Simulation summary

LaPt$_{4}$In$_{4}$ in P6$_{3}$/mmc / r2SCAN / real part of the dielectric function at 633 nm -4.5 / ε$_{2}$ at 633 nm 13
BiZrO4 in P-1 / r2SCAN / formation energy per atom -2.4 eV/atom
tungsten ditelluride (WTe$_{2}$) in R3m, calculated at 600 K / r2SCAN+rVV10 / κ$_{lat}$ (a axis) 13 W m⁻¹ K⁻¹ / b-direction phonon thermal conductivity k$_{ph}$ 13 W m⁻¹ K⁻¹ / lattice thermal conductivity along the c axis 0.90 W m⁻¹ K⁻¹
hafnium monoboride (HfB) in Cmcm / r2SCAN / Hf 5d PDOS per atom integrated over occupied states 2.9 / centroid of the occupied Hf 5d PDOS (E$_{F}$ = 0) -2.31 eV / B 2p PDOS per atom integrated over occupied states 2.6 / centroid of the occupied B 2p PDOS (E$_{F}$ = 0) -3.35 eV
RhPSe in P213, As on Se's site, in the growth that favours it most / r2SCAN with HSE06 band edges / defect formation energy E^f for a mid-gap Fermi level 0.28 eV
W2CuRuIr2Rh2 in C222 / LDA (remark: doubtful: it includes the strain energy of another functional's geometry) / formation energy per atom -0.2 eV/atom
Na2U2O7 in C2/m / r2SCAN / G 38.5 GPa / tensile modulus 97.9 GPa / Poisson's ratio ν 0.27 / crystallographic density D$_{x}$ 6.57 g/cm³ / incompressibility K 59.4 GPa / universal anisotropy index A^U 1.2; vs measured: Na2U2O7 (clarkeite, R-3m): density 6.39 g/cm³
P63/mmc C(0001) on I41/amd ThCl4(100) / r2SCAN+rVV10 (remark: this method failed a lab check: work of separation) / work of separation (WoS) 0.133 J m⁻²